aluminum antimonide, beryllium-for-aluminum substitution by hybrid DFT (HSE06) → (−/0) level relative to the valence band maximum 0.06 eV, (−/0) level's depth below the conduction band minimum 1.71 eV
α-Al2O3 (space group R-3c), N on O's site next to N on O's site by PBE0 (remark: the host may rearrange around N_O–N_O(+3)) → (2+/3+) level relative to the valence band maximum 1.33 eV
gallium arsenide, copper–lithium complex (Cu_Ga–Liᵢ) by hybrid DFT (HSE06) → (−/0) level relative to the valence band maximum 0.15 eV, (−/0) level's depth below the conduction band minimum 1.20 eV
ordered Mg₀.₅Cd₀.₅Se (space group #115), nitrogen-for-selenium substitution by r2SCAN+rVV10 with HSE06 band edges → (+/2+) level relative to the valence band maximum 0.05 eV, (+/2+) level's depth below the conduction band minimum 2.44 eV, (−/0) level relative to the valence band maximum 0.55 eV, (−/0) level's depth below the conduction band minimum 1.94 eV
beta-lithium phosphate (space group #31), calcium-for-lithium substitution, on the 2a site, fractional coordinates 0, 0.16, 0 by r2SCAN with HSE06 band edges → (−/+) level relative to the valence band maximum 6.58 eV, (−/+) level's depth below the conduction band minimum 1.43 eV
monoclinic zirconium dioxide, gallium–niobium complex (Ga_Zr–Nb_Zr) by hybrid DFT (HSE06) → (0/+) level relative to the valence band maximum 0.55 eV, (0/+) level's depth below the conduction band minimum 4.66 eV, (−/0) level relative to the valence band maximum 4.08 eV, (−/0) level's depth below the conduction band minimum 1.12 eV, (2−/−) level relative to the valence band maximum 4.61 eV, (2−/−) level's depth below the conduction band minimum 0.60 eV
Cu₃P₄S₃Br₃ (space group #62), oxygen-for-bromine substitution, Wyckoff 8d, x = 0.2, y = 0.05, z = 0.84 by r2SCAN with HSE06 band edges → (0/+) level relative to the valence band maximum 0.34 eV, (0/+) level's depth below the conduction band minimum 2.37 eV, (−/0) level relative to the valence band maximum 1.27 eV, (−/0) level's depth below the conduction band minimum 1.44 eV
wurtzite ZnO (space group P63mc), Cu on Zn's site by DFT (r2SCAN) (remark: at or just beyond a band edge in HSE06) → (−/0) level relative to the valence band maximum 1.64 eV [experimental value: ZnO (P63mc): defect level below the conduction band 0.17 eV (for Cu, acceptor, admittance spectroscopy and photoluminescence)]